Simulation summary

Na₇K₂Sb₃ (space group P3̄m1) was studied in HSEsol, where its conventional cell volume equals 327.1 Å³ and its number of atoms in the cell equals 12.